First-principles data

harmonic phonons (r2SCAN+U, with PBEsol+U's Born charges) gives Li3CrO2F2 (R-3m) an imaginary soft-mode frequency from r2SCAN with a Hubbard U correction (most negative value, 0 if none) of 0 1/cm, a phonon ω_max (r2SCAN+U) of 704 1/cm, an average vibrational frequency from r2SCAN with a Hubbard U correction of 364 1/cm, a first phononic bandgap edge ratio f_upper/f_lower from r2SCAN+U (1 when there is no gap) of 1, a phonon zero-point energy E_ZP from r2SCAN with a Hubbard U correction of 67.7 meV atom⁻¹ and a phonon entropy at 298 K calculated with r²SCAN+U of 128.0 J/(mol K).